Computed values

Al5As6GaIn2Sb2 in Fmm2
functional: DFT-HSE06
cell volume: 1644 Å³
number of formula units Z: 4

AlBi2Ga in Cm
functional: MACE-MPA-0 (machine-learned potential)
cell volume: 262.4 Å³
number of formula units Z: 2

NaPSn in P63mc
functional: DFT-r2SCAN
cell volume: 157.7 Å³
number of atoms in the cell: 6

wakefieldite (O4VY)
functional: DFT-HSE06
cell volume (Z = 4): 318.0 Å³

AgAl5 in P-3m1
functional: DFT-r2SCAN
cell volume (6 atoms): 96.90 Å³

Mg4Ag2InGaS8 in Amm2
functional: DFT-r2SCAN
cell volume: 728.5 Å³
number of formula units Z: 2

Ga2ScInO6 in R3
functional: DFT-PBE
cell volume (hexagonal axes): 343.3 Å³
number of atoms in the cell: 30

Mg2FeGaMo2O8 in Pmma
functional: r2SCAN+U
cell volume: 310.5 Å³
number of atoms in the cell: 28
volume per atom: 11.09 Å³

LuMgTl in P-62m
functional: DFT-r2SCAN
cell volume (Z = 3): 217.0 Å³
volume per atom: 24.11 Å³

RuPd2Bi3 in R-3c
functional: DFT-PBEsol
cell volume (hexagonal axes, Z = 6): 773.4 Å³
volume per atom: 21.48 Å³

MgMn3O4 in P-4m2
functional: DFT-PBE
cell volume: 100.6 Å³
number of atoms in the cell: 8

KS8V6 in P-6
functional: DFT-r2SCAN
cell volume (Z = 1): 264.6 Å³
volume per atom: 17.64 Å³

N3NbTi2 in Fmmm
functional: MACE-MPA-0 (machine-learned potential)
cell volume (Z = 4): 241.0 Å³

AlN8ScY6 in C2/m
functional: DFT (LDA)
cell volume: 412.1 Å³
number of formula units Z: 2

VPt2Ni in F222
functional: MACE-MPA-0 (machine-learned potential)
cell volume: 221.5 Å³
number of atoms in the cell: 16

Ti3VB4 in Cm
functional: SevenNet-l3i5 (machine-learned potential)
cell volume (16 atoms): 161.8 Å³